Computed values

Nb2MoO8 in P1, point defect Mo_i / r2SCAN with HSE06 band edges (remark: further charges may be stable) / no. of unpaired e⁻ (charge +6): 0.00 / no. of unpaired e⁻ (charge +5): 1 / no. of unpaired e⁻ (charge +4): 0.00 / no. of unpaired e⁻ (charge +3): 1
SrSbS2F in P-1, point defect N_S, 2i position, fractional coordinates 0.16, 0.38, 0.38 / r2SCAN+rVV10 with HSE06 band edges / no. of unpaired e⁻ (charge +1): 0.00 / no. of unpaired e⁻ (charge 0): 1 / no. of unpaired e⁻ (charge -1): 0.00